Ti5Ru6In (Immm) / DFT (r2SCAN) / cell volume V 353.5 Å³ / number of formula units Z 2
orthorhombic aluminum tungstate / DFT (PBE) / cell volume V (68 atoms) 1091 Å³